| formula | space group | functional | hole mass (in the ab plane) [m_e] |
|---|---|---|---|
| V₂YbK₂RbO₈ | P3̄m1 | r2SCAN | 12 |